First-principles data

PET-MAD-S 1.6 (machine-learned potential) run on Cu2GaBSe4 (I-4) finished: unit cell volume = 309.3 Å³, number of atoms in the cell = 16, volume per atom = 19.33 Å³
GGA-PBEsol run on yttrium nickel borocarbide (No. 139) finished: unit cell volume = 126.6 Å³, number of atoms in the cell = 12